DFT-r2SCAN gives monoclinic scandium orthoaluminate (ScAlO$_3$) (P2$_1$/m, no. 11) an ε(0) of 10. r2SCAN+D4 predicts that NaBa4Sb3O12 (Im-3m) has an ε(0) of 22. Experimentally, it has a static permittivity of 14.8 (cubic, at 1 MHz).